Computed values

compound & space group & method & distance to the next valence band [eV] \\
\hline
caesium tetrachlorogallate & Pnma & r2SCAN+rVV10 & 0.00 \\
C3H4N3ORbS3 & P-1 & r2SCAN+rVV10 & 0.08 \\
lithium magnesium alanate & P2₁/c & r²SCAN & 0.00 \\
C₇NClF₄ & Pca2₁ & r2SCAN+rVV10 & 0.00 \\
2H-MoSeS & P63mc & r2SCAN+rVV10 & 0.33 \\
C7H7NO4 & Pna21 & r2SCAN+rVV10 & 0.00 \\
Li₄WO₅ & P1̄ & r²SCAN & 0.03 \\
NH₄F·NH₃ & Pca2₁ & r2SCAN+rVV10 & 0.00 \\